Calculated properties

Be3Bi2PTl in P-6m2, No. 187
functional: PET-MAD-S 1.6 (machine-learned potential)
unit cell volume: 154.3 Å³
number of formula units Z: 1

In4NiPt2 in R-3m, No. 166
functional: DFT-PBEsol
unit cell volume (hexagonal axes): 419.7 Å³
number of formula units Z: 3